DFT results

Crystal & Space group & Method & Result \\
\hline
CsAcCoO$_{4}$ & P2$_{1}$/m & r2SCAN+U & density of states effective mass for electrons 20 m₀; CB effective density of states at 300 K 2.2e+21 cm^-3; energy offset of the next same-spin conduction band 0.00 eV; hole effective mass m$_{p}$* 37 m₀; hole density-of-states effective mass 21 m₀; 300 K effective density of valence-band states N$_{V}$ 2.4e+21 cm^-3 \\
CaAl2Si3O10·3H2O & Cc & r2SCAN & density of states effective mass for electrons 0.51 m₀; CB effective density of states at 300 K 9.2e+18 cm^-3; energy separation to the next conduction band 1.62 eV; hole effective mass m$_{p}$* 10 m₀; hole density-of-states effective mass 12 m₀; 300 K effective density of valence-band states N$_{V}$ 1e+21 cm^-3 \\
KCdCrCl6 & P-31c & r2SCAN+U+rVV10 & density of states effective mass for electrons 20 m₀; CB effective density of states at 300 K 2.2e+21 cm^-3; energy offset of the next same-spin conduction band 0.00 eV; hole effective mass m$_{p}$* 11 m₀; hole density-of-states effective mass 7.8 m₀; 300 K effective density of valence-band states N$_{V}$ 5.4e+20 cm^-3 \\
Cs2InI5 & I4mm & r2SCAN+rVV10 & density of states effective mass for electrons 0.43 m₀; CB effective density of states at 300 K 7.2e+18 cm^-3; energy separation to the next conduction band 2.00 eV; hole effective mass m$_{p}$* 1.8 m₀; hole density-of-states effective mass 4.3 m₀; 300 K effective density of valence-band states N$_{V}$ 2.2e+20 cm^-3 \\
SrV$_{3}$O$_{7}$ & Pmmn & r2SCAN+U & density of states effective mass for electrons 7.4 m₀; CB effective density of states at 300 K 5.1e+20 cm^-3; energy offset of the next same-spin conduction band 0.01 eV; hole effective mass m$_{p}$* 9.7 m₀; hole density-of-states effective mass 9.7 m₀; 300 K effective density of valence-band states N$_{V}$ 7.6e+20 cm^-3 \\
GdWO4Br & P-1 & r2SCAN & density of states effective mass for electrons 2.0 m₀; CB effective density of states at 300 K 7.2e+19 cm^-3; energy offset of the next same-spin conduction band 0.04 eV; absolute energy difference between the majority- and minority-spin conduction band edges 0.03 eV; hole effective mass m$_{p}$* 1.2 m₀; hole density-of-states effective mass 4.2 m₀ \\
ordered Rb$_{0.5}$Li$_{1.5}$Se & C2/m & r2SCAN & density of states effective mass for electrons 0.31 m₀; CB effective density of states at 300 K 4.4e+18 cm^-3; energy separation to the next conduction band 1.02 eV; hole effective mass m$_{p}$* 1.6 m₀; hole density-of-states effective mass 5.3 m₀; 300 K effective density of valence-band states N$_{V}$ 3e+20 cm^-3 \\
Ag$_{5}$BiF$_{8}$ & I$\bar{4}$m2 & r2SCAN & density of states effective mass for electrons 2.3 m₀; CB effective density of states at 300 K 8.6e+19 cm^-3; energy separation to the next conduction band 2.91 eV; hole effective mass m$_{p}$* 8.9 m₀; hole density-of-states effective mass 15 m₀; 300 K effective density of valence-band states N$_{V}$ 1.5e+21 cm^-3 \\
Rb$_{5}$ErMo$_{4}$O$_{16}$ & P2/c & r2SCAN & density of states effective mass for electrons 10 m₀; CB effective density of states at 300 K 8.5e+20 cm^-3; energy separation to the next conduction band 0.00 eV; hole effective mass m$_{p}$* 14 m₀; hole density-of-states effective mass 11 m₀; 300 K effective density of valence-band states N$_{V}$ 8.8e+20 cm^-3 \\
Mn$_{3}$PdO$_{8}$ & R$\bar{3}$m & r2SCAN+U+rVV10 & density of states effective mass for electrons 2.9 m₀; CB effective density of states at 300 K 1.2e+20 cm^-3; energy offset of the next same-spin conduction band 0.07 eV; absolute energy difference between the majority- and minority-spin conduction band edges 0.00 eV; hole effective mass m$_{p}$* 3.9 m₀; hole density-of-states effective mass 8.1 m₀ \\
Rb2US4 & I4/mmm & r2SCAN+rVV10 & density of states effective mass for electrons 6.2 m₀; CB effective density of states at 300 K 3.8e+20 cm^-3; energy separation to the next conduction band 0.00 eV; hole effective mass m$_{p}$* 1.2 m₀; hole density-of-states effective mass 1.7 m₀; 300 K effective density of valence-band states N$_{V}$ 5.7e+19 cm^-3 \\
KBaUS4 & I4mm & r2SCAN+rVV10 & density of states effective mass for electrons 9.1 m₀; CB effective density of states at 300 K 6.9e+20 cm^-3; energy offset of the next same-spin conduction band 0.00 eV; hole density-of-states effective mass 27 m₀; 300 K effective density of valence-band states N$_{V}$ 3.5e+21 cm^-3; spacing between the uppermost valence band and the next one of like spin 0.19 eV \\